First-principles data

Formula & Space group & Functional & Remark & Result \\
\hline
Cs4PbMnSe4 & I222 & PBE & - & cell volume V 828.0 Å³; number of atoms in the cell 20 \\
Ag2CoSb & Fm-3m & PBE & not the ground state & volume of the conventional unit cell (16 atoms) 289.0 Å³ \\
Nb-Zn-Mg compound NbZn2Mg & P4/mmm, No. 123 & r2SCAN & - & conventional cell volume (4 atoms) 64.20 Å³ \\
yttrium oxide (YO2) & P42/mnm, No. 136 & r2SCAN & - & unit cell volume 94.02 Å³; number of atoms in the cell 6; volume per atom 15.67 Å³ \\
Pd & Fm-3m & PBE & - & unit cell volume 61.23 Å³; number of atoms in the cell 4; volume per atom 15.31 Å³ \\
MnPdCu6 & P-6m2 & r2SCAN & - & cell volume 99.04 Å³; number of atoms in the cell 8 \\
yttrium platinum silicide (YPtSi) & Pnma, No. 62 & PBE & - & conventional cell volume 225.7 Å³; number of atoms in the cell 12 \\
ZrClBr2 & Ama2 & rVV10 & - & volume of the conventional unit cell (16 atoms) 468.5 Å³; volume per atom 29.28 Å³ \\
Cr-Fe compound CrFe4 & Fmmm, No. 69 & r2SCAN & - & volume of the unit cell (Z = 4) 230.8 Å³ \\
NbSe4TaTe4 & P2, No. 3 & r2SCAN & - & volume of the unit cell 265.9 Å³; number of atoms in the cell 10; volume per atom 26.59 Å³ \\
magnesium cobalt oxide (MgCoO2) & Pmn21, No. 31 & PET-OMat-S (machine-learned potential) & not the ground state & conventional cell volume (8 atoms) 98.09 Å³ \\
dysprosium iron silicide (DyFe2Si2) & I4/mmm, No. 139 & r2SCAN & - & cell volume V (Z = 2) 155.1 Å³; volume per atom 15.51 Å³ \\
Sc3Pt2In & P4/mmm & r2SCAN & - & volume of the unit cell 116.2 Å³; number of atoms in the cell 6 \\
Ni-Pt-Cu compound Ni3Pt2Cu3 & Pmmm, No. 47 & r2SCAN & - & conventional cell volume (8 atoms) 97.52 Å³ \\
MoS3SeTi & P3m1, No. 156 & optB88-vdW & - & unit cell volume (6 atoms) 116.9 Å³ \\
indium gallium chloride (InGa2Cl7) & Pna21, No. 33 & r²SCAN+rVV10 & - & unit cell volume 1084 Å³; number of atoms in the cell 40 \\